## α-BaCu$_2$S$_2$, P atom occupying a S lattice site
the study of a defect (r²SCAN, against HSE06's band edges) results
mid-gap defect formation energy in the most favourable chemical-potential limit: 1.04 eV